DFT results

[r2SCAN] ilmenite-type ZnSiO3 in R-3, (0001) surface, ending in Zn over 3 O: offset of the empty surface band minimum below the bulk CBM = 0.29 eV, direction-averaged surface stress (tensile positive) = -1.5 N/m
[SOGGA] Al1 Se4 W1 in Cmmm: calculated E_g = 0.0 eV
[r2SCAN] K1 O2 Rb1 Tl2 in Cm: E above hull = 4 meV per atom, cohesive energy of the solid = 2.99 eV per atom, D_calc = 6.33 g/cm³, SOC-corrected formation energy = -1.064 eV per atom
[r²SCAN+rVV10] Cs4 Pa3 Se12 U1 in Im-3m: atomic volume = 33 A^3/atom
[r²SCAN + SOC] Co1 Ga1 Ir1 Mn1 in F-43m: μ_orb of Ir (spins ∥ [110]) = 0.000 μ_B, μ_orb of Ga (spins ∥ [110]) = -0.002 μ_B
[r2SCAN] Ir1 Ni1 Ti1 in P6_3/mmc: absorptive part of the interband relative permittivity at 0.5 eV = 46, absorptive part of the interband relative permittivity at 0.75 eV = 32, absorptive part of the interband relative permittivity at 1 eV = 16, absorptive part of the interband relative permittivity at 1.25 eV = 21, absorptive part of the interband relative permittivity at 1.5 eV = 28, absorptive part of the interband relative permittivity at 2 eV = 24
[r2SCAN] LaCoCuAl5 in Imm2: La 5d contribution to N(E_F) in states per eV per La atom = 0.47, La 4f contribution to N(E_F) in states per eV per La atom = 0.095, Co 3d contribution to N(E_F) in states per eV per Co atom = 0.79, Cu 3d contribution to N(E_F) in states per eV per Cu atom = 0.076, Al 3p contribution to N(E_F) in states per eV per Al atom = 0.22
[LDA] Cd1 F4 In2 in I4/mmm, +3.6% biaxial strain in the (001) plane: atomic volume = 16 A^3/atom